Simulation summary

1. MoNb5Ta2 (#139): r2SCAN meta-GGA resistivity times mean free path along worst axis 6.99 ×10⁻¹⁶ Ω m²
2. AgPaSbN (#129): r2SCAN meta-GGA resistivity times mean free path along worst axis 418 ×10⁻¹⁶ Ω m²
3. MgAg2Bi (P4/mmm): r2SCAN meta-GGA resistivity times mean free path along worst axis 29.8 ×10⁻¹⁶ Ω m²
4. CrSr2N3 (#63): r2SCAN meta-GGA resistivity times mean free path along worst axis 153 ×10⁻¹⁶ Ω m², spin polarisation of current 6 %
5. Sn (P63/mmc): r2SCAN meta-GGA resistivity times mean free path along worst axis 7.29 ×10⁻¹⁶ Ω m²
6. IrFe3Sr4Si4 (#6): r²SCAN+rVV10 resistivity times mean free path along worst axis 123 ×10⁻¹⁶ Ω m²
7. HfInSe2 (#160): r²SCAN+rVV10 resistivity times mean free path along worst axis 81.0 ×10⁻¹⁶ Ω m²
8. CoHf (#71): r2SCAN meta-GGA resistivity times mean free path along worst axis 47.8 ×10⁻¹⁶ Ω m²
9. Nb4TaTi (#12): r2SCAN meta-GGA resistivity times mean free path along worst axis 8.14 ×10⁻¹⁶ Ω m²